{"compound": "Sr9Al8SnSi18", "space_group": "C2/m", "system": "far pair", "method": "r²SCAN+SOC", "remark": "doubtful: it includes the strain energy of another functional's geometry", "interaction energy of the pair (negative for attraction) [eV]": 0.105}
{"compound": "Mg6Cd15Sb2Te19", "space_group": "P1", "system": "far pair", "method": "DFT-LDA", "remark": "doubtful: it includes the strain energy of another functional's geometry", "interaction energy of the pair (negative for attraction) [eV]": 0.498}
{"compound": "Zn8BS9", "space_group": "R3m", "system": "far pair", "method": "HSE06 hybrid DFT", "remark": "doubtful: it includes the strain energy of another functional's geometry", "interaction energy of the pair (negative for attraction) [eV]": -0.258}